Computed values

crystal  symmetry  theory  result
AuPS2  Pm, monoclinic  BEEF-vdW  unit cell volume (Z = 1) 100.8 Å³
AgHF2  Pa-3  r2SCAN  unit cell volume (16 atoms) 203.5 Å³; volume per atom 12.72 Å³